DFT results

crystal, symmetry, case, theory, remark, result
orthorhombic Cu₂AgZn, Cmcm, -, r²SCAN, -, N(EF) 0.25 per eV per atom
CaZnBr2, R-3m, on the lattice of CaHgBr2, G0W0+BSE, -, binding energy Eb of the lowest-energy direct exciton 0.911 eV; 589 nm refractive index with excitonic contributions included 1.959
trigonal ZnS (zinc monosulfide), P3m1, "S vacancy (V_S), site 1a at 0 0 0.34", HSE06, further charges may be stable, ε(0/2+) − Ev 1.57 eV; Ec − ε(0/2+) 1.81 eV; ε(2-/0) − Ev 3.13 eV; Ec − ε(2-/0) 0.26 eV
tetragonal ScAgS₂, P4̄2₁m, -, PBEsol, -, ΔHf -1.25 eV atom⁻¹
monoclinic SnHPO₃ (stannous phosphite), Cc, -, r2SCAN+rVV10, -, ΔHf -1.67 eV atom⁻¹
U2(C2O4)F6·2H2O, C2/c, -, r2SCAN+U, -, mean vibrational wavenumber of the U sublattice 130 cm-1; mean vibrational wavenumber of the H sublattice 1684 cm-1; mean vibrational wavenumber of the C sublattice 968 cm-1; mean vibrational wavenumber of the O sublattice 482 cm-1; mean vibrational wavenumber of the F sublattice 267 cm-1
orthorhombic BaSrZnP₂, Cmc2₁, -, r2SCAN and r2SCAN+rVV10, signs depend on the cell's orientation, optical-phonon contribution to the Pockels tensor element r33 1.64 pm/V; optical-phonon contribution to the Pockels tensor element r23 -1.35 pm/V; optical-phonon contribution to the Pockels tensor element r13 -0.57 pm/V; optical-phonon contribution to the Pockels tensor element r51 -0.43 pm/V; optical-phonon contribution to the Pockels tensor element r42 -0.65 pm/V
tetragonal GaZrSe, P4/nmm, -, r2SCAN+rVV10, -, elastic shear modulus 50 GPa; Young's modulus of elasticity 131 GPa